Calculated properties

Ga4NiMn3Lu2 (space group C222) | MACE-MPA-0 (machine-learned potential) (remark: not the ground state) | volume of the conventional unit cell (Z = 2): 339.6 Å³
Al8GeO14 (space group Pmc21) | DFT-r2SCAN | volume of the conventional unit cell: 530.4 Å³ | number of atoms in the cell: 46
CH3Cl (space group Cmc21) | HSE06+D3 | volume of the conventional unit cell (20 atoms): 245.0 Å³ | volume per atom: 12.25 Å³
LuSeF (space group Pmmn) | r2SCAN+D4 | volume of the conventional unit cell (Z = 2): 137.3 Å³
magnesium scandium selenide (space group I-4) | PET-OMat-S+D3(BJ) (machine-learned potential) | volume of the conventional unit cell: 391.7 Å³ | number of formula units Z: 2 | volume per atom: 27.98 Å³
AlGaInP3 (space group P3m1) | GFN1-xTB (tight binding) | volume of the conventional unit cell: 139.3 Å³ | number of formula units Z: 1 | volume per atom: 23.21 Å³
Sb4Se3 (space group R-3m) | PET-OMAD-S (machine-learned potential) | volume of the conventional unit cell (hexagonal axes, Z = 3): 573.4 Å³
Al2PAs (space group R3m) | DFT-PBE | volume of the conventional unit cell (hexagonal axes): 266.5 Å³ | number of formula units Z: 3
Pd2ZrSi2 (space group I4/mmm) | DFT-r2SCAN | volume of the conventional unit cell (10 atoms): 158.0 Å³
La6PSe2S3 (space group C2/m) | r2SCAN+rVV10 | volume of the conventional unit cell: 637.4 Å³ | number of atoms in the cell: 24
HfAg3NaS4 (space group P-43m) | DFT-r2SCAN | volume of the conventional unit cell: 228.1 Å³ | number of formula units Z: 1
KVO2(SeO4)·H2O (space group P21/c) | DFT-HSE06 | volume of the conventional unit cell: 612.5 Å³ | number of atoms in the cell: 48 | volume per atom: 12.76 Å³